Computed values

According to r2SCAN+rVV10 shifted to the HSE06 gap, ZrF4·3H2O (space group P-1) has a long-wavelength refractive index of 1.52, an electronic contribution to the dielectric constant of 2.31, an optical constant n at 589 nm of 1.53, a long-wavelength birefringence of 0.085, a double refraction for 589 nm light of 0.087 and a V_d of 80.
According to r2SCAN+rVV10, VSeS (space group R-3m) has an avg. Bader charge (V) of 1.49 e, an avg. Bader charge (Se) of -0.66 e and an avg. Bader charge (S) of -0.83 e.
At the HSE level, Mg on Hf's site in monoclinic HfO2 (space group P21/c) (remark: shallow levels aren't counted) shows a lowest stable charge state q_min of -2 e.
According to r²SCAN, Mg8Pd2Cu (space group C2/m) has a Pd 4d partial density of states at the Fermi level per eV per Pd atom of 0.096 and a Cu 3d partial density of states at the Fermi level per eV per Cu atom of 0.051.
According to r2SCAN+rVV10, the Y2Rh3AuHg2(100) surface (space group Pm) has a surface energy γ of 1.41 J/m2.
At the a learned potential, quasi-harmonic to first order, on a structure that the potential relaxed and DFT didn't level, Y4Cr2NbSbO14 (space group C2/m) shows an average linear thermal expansion coefficient at room temperature (machine-learning potential) of 8.1 ppm/°C, an average coefficient of linear thermal expansion between 300 and 1000 K from a machine-learned interatomic potential of 9.5 ppm/°C, a thermodynamic Grüneisen parameter at room temperature computed with a machine-learned interatomic potential of 1.80 and a thermal pressure coefficient αK_T at room temperature (MLIP) of 4.75 MPa/K.
According to r2SCAN+rVV10, Cs3Tb2Br9 (space group R-3c) has a frequency of the highest phonon mode of 212 cm-1, a frequency of the uppermost LO branch as q → 0 of 212 cm-1, a phonon band center of 86 cm-1, a Debye characteristic temperature from the first moment of the phonon spectrum of 165 K, a largest gap in the vibrational density of states (VDOS) of 23 cm-1 and a zero-point vibrational energy (ZPVE) of 16.0 meV/atom.
According to r²SCAN, Hf3Nb2B6 (space group Cmmm) has a shortest B–B distance of 1.83 Å, a NN Nb–B separation of 2.45 Å and a NN Hf–B separation of 2.47 Å.
At the r²SCAN level, Sr2Au7Ga2 (space group C2/m) shows a calculated electronic band gap of 0.00 eV.
At the r²SCAN level, TaNiGe (space group P4/nmm) shows a unit-cell edge length a of 3.610 Å, a unit cell dimension c of 6.495 Å, a ρ of 12.25 g/cm3 and an average nearest-neighbour interatomic distance of 2.453 Å.
At the HSE06 + spin-orbit coupling level, HfTi2Ni3PdAs4 (space group Pm) shows an undoped Seebeck coefficient along the third-best conducting direction at room temperature of -5 μV/K, an undoped Seebeck coefficient along the third-best conducting direction at 600 K of -24 μV/K and an undoped Seebeck coefficient along the third-best conducting direction at 900 K of -43 μV/K.
At the r2SCAN+rVV10 shifted to the HSE06 gap level, CuPSe4 (space group C2/c) shows a calculated offset of the absorption onset above the band gap of 0.12 eV, a direct absorption onset at α = 10 μm⁻¹ of 1.61 eV, an α at 589 nm (direct transitions only) of 33 per μm and a maximum theoretical PV efficiency for a 0.5-micrometer-thick absorber (direct absorption only) of 29.7 %.
According to r²SCAN, YRu2Zn2B (space group P4/mmm) has a NN Ru–B separation of 2.09 Å, a shortest Zn–Zn distance of 2.42 Å and a NN Y–B separation of 2.65 Å.
According to HSE06 + spin-orbit coupling, electrons in AlV3O9 (space group C2/c) (remark: The electrons are so heavy that they may hop rather than move in bands, which the calculation assumes) has a peak relaxation-time-normalized power factor at room temperature of 6.2 ×10¹⁰ W/(m K² s), a peak relaxation-time-normalized power factor at 600 K of 7.9 ×10¹⁰ W/(m K² s) and a peak relaxation-time-normalized power factor at 900 K of 8.3 ×10¹⁰ W/(m K² s).
According to r²SCAN, Hf6RuGa2 (space group P-62m) has a mean atomic volume of 19.6 Å³/atom.
According to r²SCAN, antiperovskite Sm3TlC has a plasma energy of 0.93 eV, a root-mean-square Fermi velocity of 2.21 ×10⁵ m/s and a ρ_0 × λ of 136 ×10⁻¹⁶ Ω m².
According to r²SCAN, Pd3Au2Cd (space group Cmmm) has a bulk modulus B_0 of 153 GPa.
At the r²SCAN level, Ti6AsN4 (space group Cmcm) shows a R(450 nm) of 56 %, a R(550 nm) of 61 %, a R(633 nm) of 61 % and a R(650 nm) of 62 %.
According to r2SCAN+U+rVV10, LiAgMn2Br6 (space group R3) has a hull distance of 38 meV/atom and a ρ of 4.67 g/cm3.
At the HSE level, Na2Hg(CO3)2 (space group R-3) shows a calculated E_g (direct) of 3.98 eV, a calculated band-gap energy (incl. SOC) of 3.37 eV and a calculated direct band gap with SOC of 3.90 eV.
At the r2SCAN+rVV10 level, Cs2LiRuCl6 (space group P-3m1) (T = 300 K) shows a phonon frequency below which 50% of the heat is carried for a grain size of 100 nm of 37 cm-1 and a phonon frequency below which 90% of the heat is carried for a grain size of 100 nm of 159 cm-1.
At the r²SCAN level, YPdSn (space group P-62m) shows a shear modulus of elasticity of 38.9 GPa, a Young's modulus of elasticity of 103 GPa, a ν of 0.32, a ρ of 7.90 g/cm3, a bulk modulus of 97.2 GPa and a universal anisotropy index (5G_V/G_R + K_V/K_R − 6) of 0.38.
According to r²SCAN, MgZr2In5 (space group Pbam) has an optical absorption per unit volume of a small spherical particle in water between 400 and 700 nm of 13 μm²/μm³ and an optical absorption per unit volume of a small spherical particle in water between 700 and 1350 nm of 6.7 μm²/μm³.
At the r²SCAN level, NbMoN2 (space group Pnnm) shows a mean atomic volume of 10.4 Å³/atom.